Calculated properties

formula & symmetry & system & theory & remark & net moment [μB per atom] \\
\hline
Sc$_4$Co$_4$Ga & No. 12 & - & r2SCAN meta-GGA & - & 0.00 \\
Li3Pa2US6 & C2/m & - & r2SCAN meta-GGA & - & 0.00 \\
Ca$_3$Ga$_4$O$_9$ & No. 35 & - & r2SCAN meta-GGA & - & 0.00 \\
Hf$_3$MnPt$_{12}$ & No. 123 & - & r2SCAN meta-GGA & - & 0.30 \\
YScSe2 & R-3m & - & r2SCAN+rVV10 & - & 0.00 \\
La5Zn4Ge & P4/mmm & - & r2SCAN meta-GGA & - & 0.00 \\
clinoferrosilite (FeSiO$_3$) & - & - & r2SCAN+U & - & 0.00 \\
Rb6HgF12 & R-3 & - & r2SCAN meta-GGA & - & 0.11 \\
CaMg$_2$VO$_4$ & No. 65 & - & MS2 & not the ground state & 0.38 \\
Co$_7$Sn & No. 225 & uniaxial strain ∥ [110]: +1.6% & DFT (PBEsol) & - & 1.22 \\
FeGa & No. 123 & - & r2SCAN meta-GGA & - & 0.00 \\
Ca$_2$FeN$_2$ & No. 12 & - & r2SCAN meta-GGA & - & 0.00 \\